r2SCAN predicts that In2GaAlSbP3 (Pm, No. 6) has a mean distance from Ga to its 4 nearest neighbours of 2.471 Å and a mean distance from In to its 4 nearest neighbours of 2.623 Å.